First-principles data

Ca₆MgNi (space group R3̄m, #166)
functional: r²SCAN
compression modulus: 20 GPa

BaPbZr₂O₆ (space group Imm2, #44)
functional: r²SCAN
compression modulus: 140 GPa

Bi₃AsTe₆ (space group Cm, #8)
functional: r2SCAN+D4
compression modulus: 26 GPa

BeIr2Se4 (space group Fd-3m)
functional: r²SCAN
compression modulus: 101 GPa